Simulation summary

We ran SCAN+rVV10 on a Zr_W center in orthorhombic WAlO4 in Cmmm (1 out of 4) (remark: doubtful: the cells may differ in a second way, such as a distortion that only some of them made, so their differences needn't come from the stated change) and found that its density of states within about 0.4 eV of the Fermi energy is 0.004 states/eV per atom. When monoclinic K2Fe2NpO6 in Cm is calculated with r2SCAN+U, the average Bader volume of K is 18.7 Å^3, the average Bader volume of Fe is 10.0 Å^3, the average Bader volume of Np is 14.1 Å^3 and the average Bader volume of O is 14.9 Å^3.